BaLuFe4O7 (P2_1) | r2SCAN+U | mean net atomic charge of Ba from Bader analysis: 1.58 e | mean net atomic charge of Lu from Bader analysis: 2.23 e | mean net atomic charge of Fe from Bader analysis: 1.45 e | mean net atomic charge of O from Bader analysis: -1.37 e
HfTaNi2Al2 (Cmc2_1) | r2SCAN | bulk modulus: 172 GPa